r2SCAN+U+rVV10 shifted to the HSE06 gap predicts that TiIn2TlBr6 (space group P-1) has a long-wavelength index of refraction of 2.17, an optical permittivity ε_opt of 4.70, a n(589 nm) of 2.32, a Δn(λ → ∞) of 0.051, a Δn(589 nm) of 0.081 and an energy at which direct absorption first reaches 1 per micrometre of 2.35 eV.

r2SCAN shifted to the HSE06 gap predicts that Cr3Ba8N8 (space group C2/m) has a long-wavelength index of refraction of 3.63, an optical permittivity ε_opt of 13.2, a n(589 nm) of 2.83, a Δn(λ → ∞) of 0.585, a Δn(589 nm) of 0.385 and an energy at which direct absorption first reaches 1 per micrometre of 0.37 eV.